DFT results

| Formula | Symmetry | Method | Result |
|---|---|---|---|
| ZrTaIr2 | P4/mmm | DFT-PBEsol | conventional cell volume 65.81 Å³; number of atoms in the cell 4 |
| TiNb2C2 | C2/c, #15 | DFT (r2SCAN) | conventional cell volume (20 atoms) 257.6 Å³; volume per atom 12.88 Å³ |